Calculated properties

Sc11Zn4In9 [Cmmm] was studied in DFT (r2SCAN), where its number of electrons in occupied 5p states per In atom equals 2.6 and its mean energy of the filled indium 5p states measured from the Fermi level equals -2.68 eV.
Within DFT (r2SCAN), spinel mercury thioindate is found to have a ΔE(VB1–VB2) of 0.00 eV.
monoclinic sodium samarium terbium selenide Na2SmTbSe4 [#10] was studied in r²SCAN+rVV10, where its number of electrons in occupied 5d states per Sm atom equals 1.8, its number of electrons in occupied 5d states per Tb atom equals 1.8, its number of electrons in occupied 4p states per Se atom equals 4.9 and its selenium 4p band centre (filled states only, valence band top at zero) equals -1.62 eV.
a-Ge19S22Se47Te12 was studied in r²SCAN+rVV10 (remark: a learned potential made the glass), where its harmonic heat capacity at 100 K equals 0.221 J/g·K, its harmonic heat capacity at 150 K equals 0.268 J/g·K, its harmonic heat capacity at 200 K equals 0.293 J/g·K, its harmonic heat capacity at 250 K equals 0.308 J/g·K, its harmonic heat capacity at room temperature equals 0.317 J/g·K and its harmonic heat capacity at 400 K equals 0.326 J/g·K.
Within r²SCAN+rVV10, Ti2AlC(0001) [P63/mmc] on MgO(100) [Fm-3m] (remark: this method failed a lab check: work of separation) is found to have a work of separation W_sep of 0.801 J/m^2.
Within MACE-MPA-0 (machine-learned potential), Mg2SnS4 [P-3m1] is found to have a bulk modulus K of 48 GPa.
A (10-2)-oriented surface of monoclinic sodium lithium lutetium oxide Na3Li3Lu4O9 [#11] was studied in DFT (r2SCAN), where its γ_surf equals 1.03 J/m^2.
Within r²SCAN shifted to the HSE06 gap + spin-orbit coupling, CaBi4Ti4O15 [Cmc21] is found to have a long-wavelength index of refraction of 2.37, an ε_∞ of 5.61, a RI at 589 nm of 2.46, a zero-frequency electronic birefringence Δn(0) of 0.062, a birefringence at 589 nm of 0.074 and an Abbe number V_d of 20.